DFT results

cubic NbRhGe (F-43m) by r2SCAN => Ge 4p orbital occupancy per atom 3.0, mean energy of the filled germanium 4p states measured from the valence band edge -2.68 eV
tetragonal Cs3Ag2I7 (I4/mmm) by r²SCAN+rVV10 => Cs 5p orbital occupancy per atom 6.0, normalized first moment of the occupied Cs 5p projected density of states about E_F -7.64 eV, Ag 4d orbital occupancy per atom 9.7, normalized first moment of the occupied Ag 4d projected density of states about E_F -4.01 eV, I 5p orbital occupancy per atom 5.5, normalized first moment of the occupied I 5p projected density of states about E_F -1.59 eV
monoclinic La3Pd8Zn3 (C2/m) by r2SCAN => Zn 3d orbital occupancy per atom 10, normalized first moment of the occupied Zn 3d projected density of states about E_F -7.22 eV
tetragonal Y2InAl2 (P4/mbm) by r2SCAN => Al 3p orbital occupancy per atom 2.3, normalized first moment of the occupied Al 3p projected density of states about E_F -2.35 eV
orthorhombic MgCo2Sn2 (Pmmn) by r2SCAN => Co 3d orbital occupancy per atom 8.1, normalized first moment of the occupied Co 3d projected density of states about E_F -1.69 eV, Sn 5s orbital occupancy per atom 1.5, normalized first moment of the occupied Sn 5s projected density of states about E_F -7.87 eV, Sn 5p orbital occupancy per atom 3.1, normalized first moment of the occupied Sn 5p projected density of states about E_F -3.43 eV
rhombohedral Pu(SO4)2 (R3) by r²SCAN+U => Pu 6d orbital occupancy per atom 1.3, mean energy of the filled plutonium 6d states measured from the valence band edge -4.52 eV, Pu 5f orbital occupancy per atom 4.7, mean energy of the filled plutonium 5f states measured from the valence band edge -1.47 eV, S 3p orbital occupancy per atom 1.2, mean energy of the filled sulfur 3p states measured from the valence band edge -6.00 eV
cubic LaMgZnAl (F-43m) by r2SCAN => La 5d orbital occupancy per atom 3.1, normalized first moment of the occupied La 5d projected density of states about E_F -2.41 eV, La 4f orbital occupancy per atom 0.2, normalized first moment of the occupied La 4f projected density of states about E_F -1.08 eV, Zn 3d orbital occupancy per atom 9.9, normalized first moment of the occupied Zn 3d projected density of states about E_F -7.55 eV
rhombohedral CaIn2SnCl6 (R3) by r²SCAN+rVV10 => In 5s orbital occupancy per atom 1.9, mean energy of the filled indium 5s states measured from the valence band edge -1.92 eV, In 5p orbital occupancy per atom 0.8, Sn 5s orbital occupancy per atom 1.9, mean energy of the filled tin 5s states measured from the valence band edge -4.56 eV, Sn 5p orbital occupancy per atom 1.3